Simulation summary

Formula & Space group & Functional & Remark & Undoped Seebeck coefficient (a, 600 K) [μV/K] & Undoped Seebeck coefficient (a, 900 K) [μV/K] & Undoped Seebeck coefficient (c, 900 K) [μV/K] \\
\hline
tetragonal zirconium silicon sulfide & P4/nmm, no. 129 & r²SCAN + spin-orbit coupling & The undoped crystal's own electrons and holes change the coefficient by 10 μV/K or more up to 10²⁰ per cm³ at 300 K, up to 10²¹ at 600 K and up to 10²¹ at 900 K, and the second set's often at heavier doping and lower temperature too. Those values hang on the overlap, and on giving electrons and holes the same relaxation time. r2SCAN can close a real gap & 18 & 24 & -43 \\